DFT results

Q: What does r²SCAN shifted to the HSE06 gap give for rhombohedral ZrTm3Li3S8 (space group R-3m)?
A: The static refractive index n(0) is 2.40, the ε_inf is 5.75, the optical constant n at 589 nm is 2.56, the long-wavelength Δn is 0.150, the birefringence Δn at 589 nm is 0.197 and the E_onset (direct absorption, α = 1/μm) is 2.76 eV.

Q: What does r²SCAN+rVV10 shifted to the HSE06 gap give for rhombohedral U3LiRb3Se8 (space group R-3m)?
A: The static refractive index n(0) is 2.34, the ε_inf is 5.48, the optical constant n at 589 nm is 2.84, the long-wavelength Δn is 0.400, the birefringence Δn at 589 nm is 0.991 and the E_onset (direct absorption, α = 1/μm) is 2.28 eV.

Q: What does r²SCAN+rVV10 shifted to the HSE06 gap give for monoclinic Rb2SiOSe2 (space group C2/m)?
A: The static refractive index n(0) is 1.85, the ε_inf is 3.40, the optical constant n at 589 nm is 1.90, the long-wavelength Δn is 0.215, the birefringence Δn at 589 nm is 0.251 and the Abbe number is 22.

Task: estimate the r²SCAN shifted to the HSE06 gap result for monoclinic Zr2NpMg3N6 (space group C2/m).
Answer: static refractive index n(0) 2.93, ε_inf 8.60, optical constant n at 589 nm 2.76, long-wavelength Δn 0.573, birefringence Δn at 589 nm 0.353 and E_onset (direct absorption, α = 1/μm) 1.27 eV

Task: estimate the r²SCAN shifted to the HSE06 gap result for orthorhombic RuEu3O7 (space group Cmcm).
Answer: static refractive index n(0) 2.44, ε_inf 5.93, optical constant n at 589 nm 2.71, long-wavelength Δn 0.076, birefringence Δn at 589 nm 0.141 and E_onset (direct absorption, α = 1/μm) 2.41 eV

Task: estimate the r²SCAN shifted to the HSE06 gap result for orthorhombic VPbKO4 (space group Pnma).
Answer: static refractive index n(0) 2.04, ε_inf 4.16, optical constant n at 589 nm 2.10, long-wavelength Δn 0.009, birefringence Δn at 589 nm 0.013 and Abbe number 23

Q: What does r²SCAN+rVV10 shifted to the HSE06 gap give for K6MgBr8 (space group Fm-3m)?
A: The static refractive index n(0) is 1.61, the ε_inf is 2.59, the optical constant n at 589 nm is 1.63, the Abbe number is 38, the E_onset (direct absorption, α = 1/μm) is 5.47 eV and the computed optical absorption onset relative to Eg is 0.01 eV.

Task: estimate the r²SCAN+rVV10 shifted to the HSE06 gap result for C15H13AgN8O3 (space group P-1).
Answer: static refractive index n(0) 1.76, ε_inf 3.11, optical constant n at 589 nm 1.81, long-wavelength Δn 0.178, birefringence Δn at 589 nm 0.197 and Abbe number 25

Task: estimate the r²SCAN+rVV10 shifted to the HSE06 gap result for monoclinic SmNdCl3 (space group C2/m).
Answer: static refractive index n(0) 2.80, ε_inf 7.82, optical constant n at 589 nm 2.02, long-wavelength Δn 0.243, birefringence Δn at 589 nm 1.218 and E_onset (direct absorption, α = 1/μm) 1.15 eV

Task: estimate the r²SCAN shifted to the HSE06 gap result for orthorhombic Er2SrS4 (space group Pnma).
Answer: static refractive index n(0) 2.33, ε_inf 5.43, optical constant n at 589 nm 2.44, long-wavelength Δn 0.050, birefringence Δn at 589 nm 0.063 and E_onset (direct absorption, α = 1/μm) 3.52 eV

Q: What does r²SCAN shifted to the HSE06 gap give for orthorhombic PdRaO2 (space group Cmcm)?
A: The static refractive index n(0) is 2.19, the ε_inf is 4.80, the optical constant n at 589 nm is 2.31, the long-wavelength Δn is 0.291, the birefringence Δn at 589 nm is 0.407 and the E_onset (direct absorption, α = 1/μm) is 2.71 eV.

Task: estimate the r²SCAN+U shifted to the HSE06 gap result for orthorhombic Fe2K3O4 (space group Fdd2).
Answer: static refractive index n(0) 1.85, ε_inf 3.43, optical constant n at 589 nm 1.92, long-wavelength Δn 0.015, birefringence Δn at 589 nm 0.015 and E_onset (direct absorption, α = 1/μm) 3.49 eV

Task: estimate the r²SCAN shifted to the HSE06 gap result for GdBi2AuO6 (space group P2/m).
Answer: static refractive index n(0) 2.35, ε_inf 5.53, optical constant n at 589 nm 2.47, long-wavelength Δn 0.185, birefringence Δn at 589 nm 0.229 and E_onset (direct absorption, α = 1/μm) 2.60 eV

Q: What does r²SCAN+rVV10 shifted to the HSE06 gap give for orthorhombic AgCs2Sb (space group Cmcm)?
A: The static refractive index n(0) is 2.59, the ε_inf is 6.73, the optical constant n at 589 nm is 3.34, the long-wavelength Δn is 0.371, the birefringence Δn at 589 nm is 1.027 and the E_onset (direct absorption, α = 1/μm) is 1.96 eV.

Q: What does r²SCAN+rVV10 shifted to the HSE06 gap give for rhombohedral ErTb3Li4Te8 (space group R-3m)?
A: The static refractive index n(0) is 2.78, the ε_inf is 7.73, the optical constant n at 589 nm is 3.18, the long-wavelength Δn is 0.136, the birefringence Δn at 589 nm is 0.273 and the E_onset (direct absorption, α = 1/μm) is 2.77 eV.

Task: estimate the r²SCAN shifted to the HSE06 gap result for triclinic SnMgP2O7 (space group P-1).
Answer: static refractive index n(0) 1.81, ε_inf 3.29, optical constant n at 589 nm 1.85, long-wavelength Δn 0.075, birefringence Δn at 589 nm 0.104 and Abbe number 28